Within r2SCAN meta-GGA, helium in an interstitial position in C₂Hf₃O (C2/m, monoclinic) (remark: in a cell of 24 atoms) is found to have a He–host binding energy for a single guest atom of -2.87 eV and a ΔV on adding one He atom of 5.7 Å³.
Au₂Si₂Sr (I4/mmm, tetragonal) was studied in rSCAN, where its DOS within ~0.2 eV of EF equals 0.291 states/eV per atom.